DFT results

With r2SCAN, we obtain for tetragonal Ta₂VPtN in P4/mmm, no. 123 an average atomic basin volume of tantalum from Bader analysis of 13.4 Å³, an average atomic basin volume of vanadium from Bader analysis of 10.3 Å³, an average atomic basin volume of platinum from Bader analysis of 23.7 Å³ and an average atomic basin volume of nitrogen from Bader analysis of 9.4 Å³. With r2SCAN with HSE06 band edges, we obtain for Be on the B site (BeB) in rhombohedral ScIn(BO₃)₂ in R3̄, no. 148 (remark: further charges may be stable) a zero-phonon line for electron capture in charge state 0 of 4.51 eV, a relaxation energy E_rel (electron capture, initial charge 0) of 1.27 eV, a mean phonon energy Eph for capture of an electron by the 0 charge state of 70 meV, a lower bound on the HR factor for electron capture at charge 0 of 18.2, a classical ΔEb for nonradiative electron capture at charge 0 of 2.09 eV and a peak emission energy Eem for electron capture at charge 0 (if radiative) of 3.25 eV. With r2SCAN, we obtain for Ta5Nb2Mn in Pbam an unsigned on-site spin magnetic moment (Nb, w/ SOC) of 0.24 μB and an unsigned on-site spin magnetic moment (Mn, w/ SOC) of 3.11 μB. With HISS, we obtain for orthorhombic Ba₂CuSe₃ in Immm, no. 71 a computed band gap of 0.00 eV. Calculations on La6In2N in Fm-3m with r2SCAN yield a bulk modulus B of 42 GPa. Calculations on HfMnRuRh in F-43m with HSE06 yield a formation enthalpy of -0.76 eV per atom. Calculations on Cu2TaF8 in P-3m1 with r2SCAN+U yield a visible light transmittance of a 10 nm film of 97 %, a bandwidth of hyperbolic dispersion of 1.03 eV and a mean imaginary dielectric constant ε₂ due to interband transitions at wavelengths of 800 to 2500 nm of 0.00. Calculations on holes in La2ZrS5 in Pnma with HSE06+SOC yield a S at carrier concentration 1e+18 cm⁻³ and T = 900 K of 612 μV K⁻¹, a S at carrier concentration 1e+19 cm⁻³ and T = 900 K of 416 μV K⁻¹, a S at carrier concentration 1e+20 cm⁻³ and T = 900 K of 233 μV K⁻¹ and a S at carrier concentration 1e+21 cm⁻³ and T = 900 K of 101 μV K⁻¹. Calculations on the trigonal AlGeO₃ (0001) surface in P3̄1m, no. 162 (outermost layer Ge, subsurface 3 O) with r2SCAN yield an average surface stress (fxx + fyy)/2 (positive in tension) of -0.5 N/m. Calculations on orthorhombic RuTe₅ in Cmmm, no. 65 with MACE-MPA-0 (machine-learned potential) (remark: doubtful: it relaxed to a cell whose proportions differ from the given one's by over 8%; without LO-TO splitting) yield a highest phonon wavenumber at q = 0 (without LO–TO splitting) of 165 cm-1. Calculations on cubic Zr₃GeO₈ in P4̄3m, no. 215 with rigid-ion Morse (force field) yield a bulk modulus B of 256 GPa. Calculations on cubic AgBaCoH₆ in F4̄3m, no. 216 (on the lattice of NaBaCoH6) with HSE06+BSE yield a real part of the complex refractive index at 589 nm with excitonic effects of 2.202. With r2SCAN, we obtain for orthorhombic La₂ThS₅ in Pnma, no. 62 a me* of 0.82 m_e. With r2SCAN+rVV10 with HSE06 band edges, we obtain for interstitial H (Hᵢ) in orthorhombic BiInS₃ in Pnma, no. 62 (in the growth that favours it most) (remark: further charges may be stable) a formation energy E_f of the defect with charge +1 for a Fermi level at the top of the valence band of -0.46 eV, a formation energy E_f of the defect with charge 0 for a Fermi level at the top of the valence band of 1.59 eV and a formation energy E_f of the defect with charge -1 for a Fermi level at the top of the valence band of 3.62 eV. With r2SCAN+U, we obtain for Tutton salt Tl₂Ni(SO₄)₂·6H₂O a Tl root mean square displacement (1D RMSD) at 0 K of 0.048 Å, a Ni root mean square displacement (1D RMSD) at 0 K of 0.048 Å, a H root mean square displacement (1D RMSD) at 0 K of 0.136 Å, a S root mean square displacement (1D RMSD) at 0 K of 0.050 Å and an O root mean square displacement (1D RMSD) at 0 K of 0.074 Å. Calculations on orthorhombic Er₃O₂F₅ in Pnma, no. 62 with r2SCAN yield a main component Vzz of the EFG tensor at O of -0.79 ×10²¹ V/m², an EFG asymmetry (O) of 0.62, a magnitude of e²qQ/h at the O site of 0.489 MHz and a highest pure quadrupole resonance frequency of oxygen of 0.138 MHz. Calculations on cubic NaZn₁₃ in Fm3̄c, no. 226 with r2SCAN yield a real part of the dielectric function at 633 nm of -18 and an imaginary part of the dielectric function at 633 nm of 39. Calculations on La2Y3Ag3 in Immm with r2SCAN yield a density of states at the Fermi level of 1.17 per eV per atom. Calculations on tetragonal TiVSi in P4/nmm, no. 129 with r2SCAN (remark: doubtful: the cell is unstable against strain in DFT) yield an elastic stiffness coefficient c11 of 191.3 GPa, an elastic stiffness coefficient c12 of 205.4 GPa, an elastic stiffness coefficient c13 of 88.73 GPa, an elastic stiffness coefficient c33 of 370.9 GPa and an elastic stiffness coefficient c44 of 103.7 GPa. With r2SCAN, we obtain for Sr2GeS8O28 in P21/c a ∂Eg/∂p of 40.7 meV/GPa, a computed ∂Eg/∂(ln V) of -0.96 eV, a computed slope of the minimum direct gap vs. ln(V/V0) of -0.96 eV and an inverse volume compressibility of 23.5 GPa. Calculations on Cs3La2DySe6 in C2/m with r2SCAN+rVV10 yield a hole effective mass along [100] of 0.75 m_e, a mh* along b of 0.76 m_e and an effective mass of holes along c* of 3.8 m_e. Calculations on Cu3Au-type VIr₃ with r2SCAN yield a density of 18.86 g cm⁻³, a decomposition energy ΔEd (compound minus competing phases) of 19 meV/atom, a cohesive energy of the solid of 7.02 eV per atom and an electronic DOS g(EF) of 0.44 per eV per atom. Calculations on the monoclinic Ag₂GeTe₃ (111̄) surface in Cc, no. 9 (outermost layer Te, subsurface Te and AgGe, from the bulk band edges) with HSE06 yield a surface EA of 4.63 eV. With HSE06, we obtain for the rhombohedral CaSc₂TiO₆ (112̄0) surface in R3, no. 146 (outermost layer O, subsurface O and O, from the bulk band edges) a valence band maximum below the vacuum level of 7.58 eV. With r2SCAN, we obtain for tetragonal ScNiIrGa in I4̄m2, no. 119 a formation enthalpy of -0.70 eV per atom. With r2SCAN, we obtain for IrPd4In5 in P4/mmm an Ir 5d orbital occupancy per atom of 8.2, an occupied Ir 5d band centre relative to EF of -2.79 eV, a Pd 4d orbital occupancy per atom of 9.4, an occupied Pd 4d band centre relative to EF of -3.39 eV, an In 5s orbital occupancy per atom of 1.0 and an occupied In 5s band centre relative to EF of -6.99 eV. Calculations on Fm-3m NbN(100) on P-4m2 Ga2AsP(100) [zincblende (110)] with r2SCAN+rVV10 with HSE06 band edges (remark: this method failed a lab check: a barrier's change between two metals on one substrate) yield an Ec − EF at the interface of 1.33 eV and an EF − Ev at the interface of 0.433 eV. Calculations on the magnesium fluoride (110) (P4₂/mnm)/potassium chloride (110) (Fm3̄m) interface, lattice match 4 with r2SCAN+rVV10 with HSE06 band edges yield a valence band step from KCl to MgF₂ of -1.90 eV and a conduction band step from KCl to MgF₂ of 1.14 eV. Calculations on monoclinic Ag₂Li₂ZrO₄ in C2/m, no. 12 with HSE06 yield a computed band gap of 2.34 eV. With DD-RSH-CAM, we obtain for Li on the Ca site (LiCa) in two-layer pseudowollastonite (CaSiO₃) (site 8f at 0.09 0.24 0.5) (remark: further charges may be stable) a (0/1-) charge transition level above the VBM of 2.77 eV and a (0/1-) charge transition level below the CBM of 6.15 eV. Calculations on orthorhombic Ti₂PS₁₀ in P2₁2₁2, no. 18 with r2SCAN+rVV10 yield a distance to the convex hull of 8 meV/atom, a cohesive energy of the solid of 4.16 eV per atom and a density of 2.39 g cm⁻³. With r2SCAN+rVV10, we obtain for triclinic C₁₃H₁₆N₂O₅ in P1̄, no. 2 a distance to the convex hull of 261 meV/atom, a cohesive energy of the solid of 4.75 eV per atom and a density of 1.49 g cm⁻³.